DFT results

formula  space group  system  method  theoretical band gap [eV]
MnCsHP3O10  C2  -  HSE  2.85
C14H14N4O6  P-1  uniaxially strained by +2.4% along [010]  rVV10  1.73